Calculations on AlInZnTe4 (I-4, no. 82) with r²SCAN+rVV10 yield an isochoric heat capacity (50 K) of 77.7 J/(mol K), an isochoric heat capacity (100 K) of 126.0 J/(mol K), an isochoric heat capacity (200 K) of 157.5 J/(mol K), an isochoric heat capacity (298 K) of 166.6 J/(mol K), an isochoric heat capacity (600 K) of 172.2 J/(mol K) and an isochoric heat capacity (1000 K) of 173.6 J/(mol K).
Calculations on ordered Hg0.5Cd0.5Te (P3m1, no. 156) with r²SCAN+rVV10 yield an isochoric heat capacity (50 K) of 28.8 J/(mol K), an isochoric heat capacity (100 K) of 42.0 J/(mol K), an isochoric heat capacity (200 K) of 47.6 J/(mol K), an isochoric heat capacity (298 K) of 48.8 J/(mol K), an isochoric heat capacity (600 K) of 49.6 J/(mol K) and an isochoric heat capacity (1000 K) of 49.8 J/(mol K).
Calculations on Mg3Cs4H10 (Cmce, no. 64) with DFT-r2SCAN yield an isochoric heat capacity (50 K) of 90 J/(mol K), an isochoric heat capacity (100 K) of 136 J/(mol K), an isochoric heat capacity (200 K) of 197 J/(mol K), an isochoric heat capacity (298 K) of 253 J/(mol K), an isochoric heat capacity (600 K) of 354 J/(mol K) and an isochoric heat capacity (1000 K) of 394 J/(mol K).
When Ge (Fd-3m) is measured, the heat capacity is 23.5 J/(mol K) (293 K). With DFT-r2SCAN, we obtain for 2H-germanium (Ge) an isochoric heat capacity (50 K) of 6.3 J/(mol K), an isochoric heat capacity (100 K) of 14.0 J/(mol K), an isochoric heat capacity (200 K) of 21.0 J/(mol K), an isochoric heat capacity (298 K) of 23.0 J/(mol K), an isochoric heat capacity (600 K) of 24.4 J/(mol K) and an isochoric heat capacity (1000 K) of 24.8 J/(mol K).
Calculations on MnK2Se2 (Ibam, no. 72) with r²SCAN+rVV10 yield an isochoric heat capacity (50 K) of 53.5 J/(mol K), an isochoric heat capacity (100 K) of 94.0 J/(mol K), an isochoric heat capacity (200 K) of 115.0 J/(mol K), an isochoric heat capacity (298 K) of 120.5 J/(mol K), an isochoric heat capacity (600 K) of 123.5 J/(mol K) and an isochoric heat capacity (1000 K) of 124.5 J/(mol K).
Calculations on CdCa2TeO6 (P21/c, no. 14) with DFT-r2SCAN yield an isochoric heat capacity (50 K) of 33 J/(mol K), an isochoric heat capacity (100 K) of 86 J/(mol K), an isochoric heat capacity (200 K) of 159 J/(mol K), an isochoric heat capacity (298 K) of 196 J/(mol K), an isochoric heat capacity (600 K) of 233 J/(mol K) and an isochoric heat capacity (1000 K) of 243 J/(mol K).
With r²SCAN+rVV10, we obtain for Gd2GeI2 (P-3m1) an isochoric heat capacity (50 K) of 65.0 J/(mol K), an isochoric heat capacity (100 K) of 102.0 J/(mol K), an isochoric heat capacity (200 K) of 118.5 J/(mol K), an isochoric heat capacity (298 K) of 121.5 J/(mol K), an isochoric heat capacity (600 K) of 124.0 J/(mol K) and an isochoric heat capacity (1000 K) of 124.5 J/(mol K).
With DFT-r2SCAN, we obtain for PdNi7Si8 (P-1, no. 2) an isochoric heat capacity (50 K) of 46 J/(mol K), an isochoric heat capacity (100 K) of 163 J/(mol K), an isochoric heat capacity (200 K) of 301 J/(mol K), an isochoric heat capacity (298 K) of 349 J/(mol K), an isochoric heat capacity (600 K) of 386 J/(mol K) and an isochoric heat capacity (1000 K) of 394 J/(mol K).
Calculations on TlN2H6Cl (C2/c, no. 15) with r²SCAN+rVV10 yield an isochoric heat capacity (50 K) of 51 J/(mol K), an isochoric heat capacity (100 K) of 85 J/(mol K), an isochoric heat capacity (200 K) of 119 J/(mol K), an isochoric heat capacity (298 K) of 136 J/(mol K), an isochoric heat capacity (600 K) of 166 J/(mol K) and an isochoric heat capacity (1000 K) of 191 J/(mol K).
Calculations on RhSbS (P213) with DFT-r2SCAN yield an isochoric heat capacity (50 K) of 12.9 J/(mol K), an isochoric heat capacity (100 K) of 37.8 J/(mol K), an isochoric heat capacity (200 K) of 60.9 J/(mol K), an isochoric heat capacity (298 K) of 67.8 J/(mol K), an isochoric heat capacity (600 K) of 72.9 J/(mol K) and an isochoric heat capacity (1000 K) of 74.1 J/(mol K).
With r²SCAN+U+rVV10, we obtain for molybdenum pentafluoride (MoF5) (C2/m, no. 12) an isochoric heat capacity (50 K) of 31.8 J/(mol K), an isochoric heat capacity (100 K) of 67.8 J/(mol K), an isochoric heat capacity (200 K) of 102.6 J/(mol K), an isochoric heat capacity (298 K) of 120.0 J/(mol K), an isochoric heat capacity (600 K) of 139.8 J/(mol K) and an isochoric heat capacity (1000 K) of 145.8 J/(mol K).
With DFT-r2SCAN, we obtain for chalcopyrite copper indium diselenide (CuInSe2) an isochoric heat capacity (50 K) of 39.6 J/(mol K), an isochoric heat capacity (100 K) of 71.6 J/(mol K), an isochoric heat capacity (200 K) of 90.8 J/(mol K), an isochoric heat capacity (298 K) of 95.6 J/(mol K), an isochoric heat capacity (600 K) of 98.8 J/(mol K) and an isochoric heat capacity (1000 K) of 99.2 J/(mol K).
Calculations on MgS2O7 (P-1) with DFT-r2SCAN yield an isochoric heat capacity (50 K) of 27 J/(mol K), an isochoric heat capacity (100 K) of 64 J/(mol K), an isochoric heat capacity (200 K) of 120 J/(mol K), an isochoric heat capacity (298 K) of 155 J/(mol K), an isochoric heat capacity (600 K) of 209 J/(mol K) and an isochoric heat capacity (1000 K) of 232 J/(mol K).
Calculations on MgZrNi2Sb2 (I-42d) with DFT-r2SCAN yield an isochoric heat capacity (50 K) of 31.8 J/(mol K), an isochoric heat capacity (100 K) of 88.2 J/(mol K), an isochoric heat capacity (200 K) of 129.0 J/(mol K), an isochoric heat capacity (298 K) of 139.8 J/(mol K), an isochoric heat capacity (600 K) of 147.0 J/(mol K) and an isochoric heat capacity (1000 K) of 148.8 J/(mol K).
With DFT-r2SCAN, we obtain for AlCa3N3 (Cmce, no. 64) an isochoric heat capacity (50 K) of 16.8 J/(mol K), an isochoric heat capacity (100 K) of 55.3 J/(mol K), an isochoric heat capacity (200 K) of 111.3 J/(mol K), an isochoric heat capacity (298 K) of 137.9 J/(mol K), an isochoric heat capacity (600 K) of 163.8 J/(mol K) and an isochoric heat capacity (1000 K) of 170.8 J/(mol K).
Calculations on RhGaSe3 (Pnma, no. 62) with r²SCAN+rVV10 yield an isochoric heat capacity (50 K) of 33.0 J/(mol K), an isochoric heat capacity (100 K) of 75.0 J/(mol K), an isochoric heat capacity (200 K) of 107.5 J/(mol K), an isochoric heat capacity (298 K) of 116.5 J/(mol K), an isochoric heat capacity (600 K) of 122.5 J/(mol K) and an isochoric heat capacity (1000 K) of 124.0 J/(mol K).
Calculations on Al16Rh7Sc6 (Fm-3m, no. 225) with DFT-r2SCAN yield an isochoric heat capacity (50 K) of 116 J/(mol K), an isochoric heat capacity (100 K) of 339 J/(mol K), an isochoric heat capacity (200 K) of 568 J/(mol K), an isochoric heat capacity (298 K) of 647 J/(mol K), an isochoric heat capacity (600 K) of 702 J/(mol K) and an isochoric heat capacity (1000 K) of 716 J/(mol K).
Calculations on AgCO2 (P21/c) with DFT-r2SCAN yield an isochoric heat capacity (50 K) of 0.71 k_B per atom, an isochoric heat capacity (100 K) of 1.24 k_B per atom, an isochoric heat capacity (200 K) of 1.71 k_B per atom, an isochoric heat capacity (298 K) of 2.00 k_B per atom, an isochoric heat capacity (600 K) of 2.51 k_B per atom and an isochoric heat capacity (1000 K) of 2.78 k_B per atom.
Calculations on Cr2YSr3O8 (P1, no. 1) with r²SCAN+U yield an isochoric heat capacity (50 K) of 42 J/(mol K), an isochoric heat capacity (100 K) of 125 J/(mol K), an isochoric heat capacity (200 K) of 231 J/(mol K), an isochoric heat capacity (298 K) of 281 J/(mol K), an isochoric heat capacity (600 K) of 329 J/(mol K) and an isochoric heat capacity (1000 K) of 342 J/(mol K).
With r²SCAN+rVV10, we obtain for AlBiSe (P21/m, no. 11) an isochoric heat capacity (50 K) of 29.7 J/(mol K), an isochoric heat capacity (100 K) of 48.6 J/(mol K), an isochoric heat capacity (200 K) of 64.5 J/(mol K), an isochoric heat capacity (298 K) of 69.6 J/(mol K), an isochoric heat capacity (600 K) of 73.5 J/(mol K) and an isochoric heat capacity (1000 K) of 74.4 J/(mol K).
Calculations on Pb2Te3 (C2/c, no. 15) with r²SCAN+rVV10 yield an isochoric heat capacity (50 K) of 88.0 J/(mol K), an isochoric heat capacity (100 K) of 112.5 J/(mol K), an isochoric heat capacity (200 K) of 121.5 J/(mol K), an isochoric heat capacity (298 K) of 123.0 J/(mol K), an isochoric heat capacity (600 K) of 124.5 J/(mol K) and an isochoric heat capacity (1000 K) of 124.5 J/(mol K).
Calculations on Ti4ON3 (Pm-3m, no. 221) with DFT-r2SCAN yield an isochoric heat capacity (50 K) of 13.6 J/(mol K), an isochoric heat capacity (100 K) of 56.0 J/(mol K), an isochoric heat capacity (200 K) of 118.4 J/(mol K), an isochoric heat capacity (298 K) of 152.0 J/(mol K), an isochoric heat capacity (600 K) of 185.6 J/(mol K) and an isochoric heat capacity (1000 K) of 194.4 J/(mol K).
With DFT-r2SCAN, we obtain for BaPdTeO6 (P312) an isochoric heat capacity (50 K) of 32.4 J/(mol K), an isochoric heat capacity (100 K) of 70.2 J/(mol K), an isochoric heat capacity (200 K) of 130.5 J/(mol K), an isochoric heat capacity (298 K) of 167.4 J/(mol K), an isochoric heat capacity (600 K) of 206.1 J/(mol K) and an isochoric heat capacity (1000 K) of 217.8 J/(mol K).
Calculations on ordered In0.5Al0.5Sb (R3m, no. 160) with r²SCAN+rVV10 yield an isochoric heat capacity (50 K) of 18.8 J/(mol K), an isochoric heat capacity (100 K) of 33.0 J/(mol K), an isochoric heat capacity (200 K) of 43.8 J/(mol K), an isochoric heat capacity (298 K) of 47.0 J/(mol K), an isochoric heat capacity (600 K) of 49.2 J/(mol K) and an isochoric heat capacity (1000 K) of 49.6 J/(mol K).
With r²SCAN+rVV10, we obtain for Sn2SeS (P21/m) an isochoric heat capacity (50 K) of 44.4 J/(mol K), an isochoric heat capacity (100 K) of 74.0 J/(mol K), an isochoric heat capacity (200 K) of 91.6 J/(mol K), an isochoric heat capacity (298 K) of 96.0 J/(mol K), an isochoric heat capacity (600 K) of 98.8 J/(mol K) and an isochoric heat capacity (1000 K) of 99.6 J/(mol K).
Calculations on Al2Sr3Ge2 (Immm, no. 71) with DFT-r2SCAN yield an isochoric heat capacity (50 K) of 65.8 J/(mol K), an isochoric heat capacity (100 K) of 121.1 J/(mol K), an isochoric heat capacity (200 K) of 156.1 J/(mol K), an isochoric heat capacity (298 K) of 165.2 J/(mol K), an isochoric heat capacity (600 K) of 172.2 J/(mol K) and an isochoric heat capacity (1000 K) of 173.6 J/(mol K).
With r²SCAN+rVV10, we obtain for PdSiSe3 (C2/m) an isochoric heat capacity (50 K) of 38.0 J/(mol K), an isochoric heat capacity (100 K) of 72.5 J/(mol K), an isochoric heat capacity (200 K) of 102.5 J/(mol K), an isochoric heat capacity (298 K) of 113.5 J/(mol K), an isochoric heat capacity (600 K) of 121.5 J/(mol K) and an isochoric heat capacity (1000 K) of 123.5 J/(mol K).
Calculations on pyrite-type CdSe2 (Pa-3) with r²SCAN+rVV10 yield an isochoric heat capacity (50 K) of 33.9 J/(mol K), an isochoric heat capacity (100 K) of 56.7 J/(mol K), an isochoric heat capacity (200 K) of 69.0 J/(mol K), an isochoric heat capacity (298 K) of 72.0 J/(mol K), an isochoric heat capacity (600 K) of 74.1 J/(mol K) and an isochoric heat capacity (1000 K) of 74.7 J/(mol K).
With DFT-r2SCAN, we obtain for ZnCuF6 (R-3, no. 148) an isochoric heat capacity (50 K) of 28.0 J/(mol K), an isochoric heat capacity (100 K) of 80.0 J/(mol K), an isochoric heat capacity (200 K) of 142.4 J/(mol K), an isochoric heat capacity (298 K) of 168.8 J/(mol K), an isochoric heat capacity (600 K) of 190.4 J/(mol K) and an isochoric heat capacity (1000 K) of 196.0 J/(mol K).
With DFT-r2SCAN, we obtain for Ti4Pb2O9F2 (C2/m, no. 12) an isochoric heat capacity (50 K) of 63 J/(mol K), an isochoric heat capacity (100 K) of 151 J/(mol K), an isochoric heat capacity (200 K) of 275 J/(mol K), an isochoric heat capacity (298 K) of 335 J/(mol K), an isochoric heat capacity (600 K) of 396 J/(mol K) and an isochoric heat capacity (1000 K) of 413 J/(mol K).
Calculations on Sc4Au3LaO12 (Im-3, no. 204) with DFT-r2SCAN yield an isochoric heat capacity (50 K) of 56 J/(mol K), an isochoric heat capacity (100 K) of 152 J/(mol K), an isochoric heat capacity (200 K) of 304 J/(mol K), an isochoric heat capacity (298 K) of 386 J/(mol K), an isochoric heat capacity (600 K) of 466 J/(mol K) and an isochoric heat capacity (1000 K) of 486 J/(mol K).
Calculations on PtMn2S6 (C2/m, no. 12) with r²SCAN+rVV10 yield an isochoric heat capacity (50 K) of 31.5 J/(mol K), an isochoric heat capacity (100 K) of 92.7 J/(mol K), an isochoric heat capacity (200 K) of 170.1 J/(mol K), an isochoric heat capacity (298 K) of 197.1 J/(mol K), an isochoric heat capacity (600 K) of 216.9 J/(mol K) and an isochoric heat capacity (1000 K) of 221.4 J/(mol K).